Crystal & Space group & Functional & Result \\
\hline
BaFeH8 & P-4, no. 81 & r2SCAN & unit cell volume (10 atoms) 91.70 Å³; volume per atom 9.170 Å³ \\
AlGaIn2Se6 & P-6m2, no. 187 & PBE & unit cell volume 257.0 Å³; number of formula units Z 1 \\
CdTi2 & I4/mmm, no. 139 & r2SCAN & volume of the conventional unit cell 109.0 Å³; number of atoms in the cell 6; volume per atom 18.17 Å³ \\
WMn3B4 & Pm & r2SCAN & unit cell volume (Z = 1) 72.48 Å³ \\